First-principles data

Compound & Space group & Theory & Result \\
\hline
K2Er2B2TeO10 & P21/c & r2SCAN & unit cell volume 424.0 Å³; number of atoms in the cell 34 \\
LiSc3C4 & Immm & r2SCAN & unit-cell volume (16 atoms) 186.9 Å³ \\
K2AuPCl6 & Fm-3m & PBEsol & volume of the conventional unit cell (Z = 4) 993.5 Å³ \\
Ta6NiPt & Pm-3 & r2SCAN & unit-cell volume (Z = 1) 134.0 Å³ \\
Tm5Os4Ge10 & P4/mbm & r2SCAN & unit-cell volume (38 atoms) 713.6 Å³ \\
tetragonal CsAuCl3 perovskite & I4/mmm & MACE-MPA-0+D3(BJ) (machine-learned potential) & unit-cell volume 605.8 Å³; number of formula units Z 4 \\
Pt8Co2ZnHg & I4/mmm & PBEsol & volume of the unit cell 348.3 Å³; number of formula units Z 2 \\
CuMg2GaTe4 & I-42m & PBEsol & volume of the unit cell 479.8 Å³; number of atoms in the cell 16 \\